Simulation summary

Crystal; Space group; Method; Result
Y₂OBr₂; C2/m; r²SCAN+rVV10; "interlayer sliding barrier 1.20 meV/Å^2; interlayer sliding barrier (at the harder gap if there are two) 1.20 meV/Å^2"
GaSiSe; P6₃mc; r²SCAN+D4; interlayer sliding barrier 1.17 meV/Å^2